DFT results

According to r2SCAN, CaTaO2 (C2/m) has a volume of the conventional unit cell of 94.24 Å³, a number of formula units Z of 2 and a volume per atom of 11.78 Å³.

At the LDA level, CuPd2 (I4/mmm) shows a volume of the conventional unit cell (6 atoms) of 78.85 Å³ and a volume per atom of 13.14 Å³.

At the r²SCAN+rVV10 level, MgCoTe3 (P21) shows a volume of the conventional unit cell (Z = 16) of 1922 Å³.

According to PET-OMAD-S+D3(BJ) (machine-learned potential), SnSi7C8 (P-4m2) has a volume of the conventional unit cell of 172.2 Å³ and a number of formula units Z of 1.

According to PET-OMAD-S (machine-learned potential), PdIn (P63/mmc) has a volume of the conventional unit cell of 79.58 Å³ and a number of atoms in the cell of 4.

According to OFR2, B3P2Sb (Imm2) has a volume of the conventional unit cell (Z = 2) of 162.7 Å³.

According to PET-OMAD-S (machine-learned potential), YAl2N3 (P-3m1) has a volume of the conventional unit cell (6 atoms) of 61.49 Å³ and a volume per atom of 10.25 Å³.

According to r2SCAN, Bi4V2O11 (C2) has a volume of the conventional unit cell (68 atoms) of 939.1 Å³.

According to r2SCAN, LiPd2Ga (P4/mmm) has a volume of the conventional unit cell (4 atoms) of 54.52 Å³.

According to r2SCAN, ScSeF (I4/m) has a volume of the conventional unit cell (24 atoms) of 456.5 Å³ and a volume per atom of 19.02 Å³.

At the r2SCAN level, WRu (P4/mmm) shows a volume of the conventional unit cell (2 atoms) of 29.29 Å³ and a volume per atom of 14.64 Å³.

At the vdW-DF2 level, orthorhombic Mo2C shows a volume of the conventional unit cell (Z = 4) of 159.5 Å³.

According to PET-OMat-S (machine-learned potential), SnGe2 (P-3m1) has a volume of the conventional unit cell of 168.3 Å³ and a number of atoms in the cell of 6.

According to AM05, CsLiSO4 (F-43m) has a volume of the conventional unit cell (Z = 4) of 484.1 Å³.

According to PBE, AgAuSe (Cmme) has a volume of the conventional unit cell of 358.8 Å³, a number of formula units Z of 4 and a volume per atom of 29.90 Å³.

According to r²SCAN+U, LiTiO2 (Fddd) has a volume of the conventional unit cell of 291.8 Å³ and a number of formula units Z of 8.